First-principles data

Formula  Symmetry  System  Functional  Remark  Result  expt.
orthorhombic titanium tin oxide (TiSn<sub>7</sub>O<sub>16</sub>)  Immm, #71  Sb<sub>Sn</sub> center, site 4j at 0.5 0 0.38  DD-RSH-CAM  further charges may be stable  transition level above valence band (+1/0) 3.85 eV  -
tetragonal AsBaFMg  P4/nmm, #129  Li<sub>Mg</sub> center  r²SCAN with HSE06 band edges  -  transition level above valence band (0/-1) 0.09 eV; transition level below conduction band (0/-1) 2.11 eV  -
tetragonal AlInCu2Te4  #82  substitutional Nd on the In site  HSE06  4f levels left out  transition level above valence band (0/-2) 1.54 eV; transition level below conduction band (0/-2) 0.01 eV  -
orthorhombic GeIn<sub>2</sub>S<sub>4</sub>  Pnma, #62  As<sub>Ge</sub> center  HSE06  -  transition level above valence band (+1/0) 1.24 eV; transition level below conduction band (+1/0) 0.05 eV  -
BaLa2In2O7  P42/mnm  N on O's site, site 8h at 0 0.5 0.11  r²SCAN with HSE06 band edges  further charges may be stable  transition level above valence band (+3/+2) 1.08 eV; transition level below conduction band (+3/+2) 3.00 eV; transition level above valence band (+2/+1) 1.10 eV; transition level below conduction band (+2/+1) 2.98 eV; transition level above valence band (+1/0) 1.12 eV; transition level below conduction band (+1/0) 2.96 eV  -
LiAlSi2O6  C2/c  Ti on Al's site  HSE06  -  transition level above valence band (+1/0) 3.70 eV; transition level below conduction band (+1/0) 3.84 eV; transition level above valence band (0/-1) 6.08 eV; transition level below conduction band (0/-1) 1.46 eV; transition level above valence band (-1/-3) 7.12 eV; transition level below conduction band (-1/-3) 0.42 eV  -
non-crystalline N<sub>57.14</sub>Si<sub>42.86</sub>  -  S<sub>Si</sub> center, mean over sites  HSE06  this method failed its lab check in oxides; a learned potential made the glass  transition level above valence band (+2/+1) 1.16 eV; transition level below conduction band (+2/+1) 3.05 eV; transition level above valence band (+1/0) 0.38 eV; transition level below conduction band (+1/0) 3.83 eV; transition level above valence band (0/-1) 2.92 eV; transition level below conduction band (0/-1) 1.29 eV  -
monoclinic indium gallium zinc oxide (InGaZnO<sub>4</sub>)  P2/m, #10  nearest-neighbor N<sub>O</sub>–Li<sub>Zn</sub> pair, an ordered alloy  HSE06  -  transition level above valence band (+3/-1) 1.27 eV; transition level below conduction band (+3/-1) 1.71 eV; transition level above valence band (-1/-2) 2.87 eV; transition level below conduction band (-1/-2) 0.12 eV  -
orthorhombic lanthanum(III) selenite (La<sub>2</sub>(SeO<sub>3</sub>)<sub>3</sub>)  Pnma, #62  Cl<sub>O</sub> center, site 4c at 0.16 0.25 0.07  r²SCAN with HSE06 band edges  -  transition level above valence band (+1/0) 1.78 eV; transition level below conduction band (+1/0) 3.27 eV; transition level above valence band (0/-1) 2.61 eV; transition level below conduction band (0/-1) 2.44 eV  -
orthorhombic CdCu<sub>2</sub>S<sub>2</sub>Se<sub>2</sub>Sn  Fmm2, #42  Al<sub>Sn</sub> center  HSE06  -  transition level above valence band (0/-1) 0.05 eV; transition level below conduction band (0/-1) 0.81 eV  -
monoclinic FMoO<sub>4</sub>Tm  C2/m, #12  V<sub>F</sub> center  HSE06  further charges may be stable; 4f levels left out  transition level above valence band (+1/0) 4.39 eV; transition level below conduction band (+1/0) 0.83 eV  -
monoclinic Ba<sub>3</sub>I<sub>2</sub>S<sub>4</sub>  C2/c, #15  V<sub>I</sub> center  HSE06  -  transition level above valence band (+1/-1) 1.35 eV; transition level below conduction band (+1/-1) 1.91 eV  -
monoclinic magnesium zinc oxide (Mg<sub>5</sub>ZnO<sub>6</sub>)  C2/m, #12  Cl<sub>O</sub> center, site 8j at 0.25 0.17 0.25  HSE06  -  transition level above valence band (+1/0) 5.46 eV; transition level below conduction band (+1/0) 0.04 eV  -
Cu2Al2Se3S  C2  F on S's site  HSE06  -  transition level above valence band (+1/-1) 1.90 eV; transition level below conduction band (+1/-1) 0.56 eV  -
tetragonal AgAl<sub>3</sub>As<sub>2</sub>Se<sub>2</sub>  P-4m2, #115  H<sub>i</sub> center  HSE06  -  transition level above valence band (+1/-1) 1.05 eV; transition level below conduction band (+1/-1) 1.02 eV  -
β-K2SO4-type dibarium silicate  -  Cl<sub>O</sub> center, site 4c at 0.19 0.25 0.43  r²SCAN with HSE06 band edges  further charges may be stable  transition level above valence band (+1/-1) 4.95 eV; transition level below conduction band (+1/-1) 1.47 eV  -
CuScS2  P3m1  P on S's site, site 1c at 2/3 1/3 0.14  r²SCAN with HSE06 band edges  -  transition level above valence band (0/-1) 0.08 eV; transition level below conduction band (0/-1) 1.81 eV  -
hexagonal strontium tantalum oxide (Sr<sub>4</sub>Ta<sub>2</sub>O<sub>9</sub>)  P6<sub>3</sub>/m, #176  La<sub>Sr</sub> center, site 2b at 0 0 0  r²SCAN with HSE06 band edges  further charges may be stable  transition level above valence band (+1/0) 4.78 eV; transition level below conduction band (+1/0) 1.11 eV  -
rhombohedral ordered Mg<sub>0.5</sub>Cd<sub>0.5</sub>Te<sub>0.5</sub>Se<sub>0.5</sub>  R3m, #160  N<sub>Te</sub> center  HSE06  -  transition level above valence band (0/-1) 0.11 eV; transition level below conduction band (0/-1) 1.72 eV  -
hexagonal lanthanum sesquioxide  -  nearest-neighbor O<sub>i</sub>–Zr<sub>La</sub> pair  r²SCAN  -  transition level above valence band (+2/+1) -0.03 eV; transition level above valence band (+1/-1) 1.14 eV  -
8H-zinc monosulfide  -  Cu<sub>Zn</sub> center, site 2b at 1/3 2/3 0.12  r²SCAN with HSE06 band edges  -  transition level above valence band (+1/0) 0.32 eV; transition level below conduction band (+1/0) 3.06 eV; transition level above valence band (0/-1) 1.20 eV; transition level below conduction band (0/-1) 2.19 eV  ZnS (phase not stated): defect level above the valence band 1.3 eV (for Cu, acceptor, approximate); ZnS (zinc blende, F-43m): defect level above the valence band 1.2 eV (for Cu, acceptor)
Li4TaNb3O12  R3  Ta on Nb's site, site 3a at 0 0 0.11  HSE06  -  transition level above valence band (+4/+2) 0.94 eV; transition level below conduction band (+4/+2) 4.18 eV; transition level above valence band (+2/0) 0.99 eV; transition level below conduction band (+2/0) 4.13 eV  -
Sr3B2S6  C2/c  Mn on Sr's site, site 8f at 0.16 0.49 0.59  HSE06  -  transition level above valence band (+1/0) 0.18 eV; transition level below conduction band (+1/0) 3.12 eV; transition level above valence band (0/-1) 2.61 eV; transition level below conduction band (0/-1) 0.69 eV  -
orthorhombic barium terbium sulfide (BaTb<sub>2</sub>S<sub>4</sub>)  Pnma, #62  Cr<sub>Tb</sub> center, site 4c at 0.08 0.25 0.9  r²SCAN+rVV10 with HSE06 band edges  further charges may be stable; 4f levels left out  transition level above valence band (0/-1) 2.36 eV; transition level below conduction band (0/-1) 0.22 eV  -
rhombohedral As<sub>4</sub>CdIn<sub>4</sub>S  R3m, #160  N<sub>S</sub> center  r²SCAN+rVV10 with HSE06 band edges  -  transition level above valence band (0/-1) 0.04 eV; transition level below conduction band (0/-1) 0.44 eV  -
triclinic Ba<sub>3</sub>O<sub>18</sub>P<sub>4</sub>V<sub>2</sub>  P-1, #2  v<sub>O</sub> center, site 2i at 0.47 0.02 0.19  r²SCAN with HSE06 band edges  further charges may be stable  transition level above valence band (+2/+1) 1.70 eV; transition level below conduction band (+2/+1) 1.51 eV  -
Ba2Ga6O11  Pnnm  interstitial Ba  HSE06  further charges may be stable  transition level above valence band (+2/+1) 4.42 eV; transition level below conduction band (+2/+1) 0.12 eV; transition level above valence band (+1/0) 4.51 eV; transition level below conduction band (+1/0) 0.03 eV  -
wurtzite AlN  P63mc  Be on Al's site next to Ti on Al's site  r²SCAN  -  transition level above valence band (+1/0) -0.07 eV; transition level above valence band (0/-1) 3.73 eV; transition level above valence band (-1/-2) 5.02 eV  -
tetragonal indium molybdenum oxide (In<sub>2</sub>MoO<sub>6</sub>)  P4<sub>2</sub>/mnm, #136  O<sub>i</sub> center  HSE06  further charges may be stable  transition level above valence band (0/-2) 2.23 eV; transition level below conduction band (0/-2) 0.09 eV  -
ferroelectric orthorhombic hafnium(IV) oxide  -  nearest-neighbor Zr<sub>Hf</sub>–Al<sub>Hf</sub> pair  HSE06  -  transition level above valence band (+1/0) 0.48 eV; transition level below conduction band (+1/0) 5.61 eV; transition level above valence band (0/-1) 1.00 eV; transition level below conduction band (0/-1) 5.08 eV  -
orthorhombic CN<sub>4</sub>Si<sub>2</sub>  Aea2, #41  Mo<sub>i</sub> center  r²SCAN with HSE06 band edges  -  transition level above valence band (+2/+1) 1.26 eV; transition level below conduction band (+2/+1) 4.51 eV; transition level above valence band (+1/0) 2.13 eV; transition level below conduction band (+1/0) 3.64 eV  -
tetragonal titanium tin oxide (TiSnO<sub>4</sub>)  I4<sub>1</sub>md, #109  F<sub>O</sub> center, site 8b at 0 0.2 0.24  HSE06  further charges may be stable  transition level above valence band (+1/0) 3.13 eV; transition level below conduction band (+1/0) 0.31 eV  -